DFT results

compound & space group & theory & result \\
\hline
GdScO3 (gadolinium scandate) & #156 & MACE-MPA-0 (machine-learned potential) & cell volume V 64.87 Å³; number of atoms in the cell 5 \\
YNiAuZn & #160 & LDA & unit cell volume (hexagonal axes, Z = 3) 206.5 Å³ \\
Pd13Ge2 & #12 & r2SCAN & unit cell volume (30 atoms) 447.0 Å³ \\
CaSnO3 (calcium tin oxide) & #148 & r2SCAN & unit cell volume (hexagonal axes) 404.1 Å³; number of atoms in the cell 30 \\
Ca3MgSi6 & #6 & PBEsol & unit-cell volume 238.8 Å³; number of atoms in the cell 10 \\
Y24Al7RhO48 & #1 & r2SCAN & cell volume (Z = 1) 1050 Å³; volume per atom 13.12 Å³ \\
TlSc3O5 & Pnma & HSE06 & unit cell volume (Z = 4) 513.0 Å³; volume per atom 14.25 Å³ \\
Sc4Al3 & P6/mmm & PET-OMat-S (machine-learned potential) & conventional cell volume (Z = 1) 143.5 Å³; volume per atom 20.50 Å³ \\